First-principles data

## fourfold-coordinated vacancy adjacent to one Sn dopant in polar HfO2 at Δμ(O) = −3.9 eV
VASP (PBEsol, Makov-Payne) results
depth of the first electron: 2.33 eV
optical depth of the first electron: 3.61 eV
correlation energy U: -0.445 eV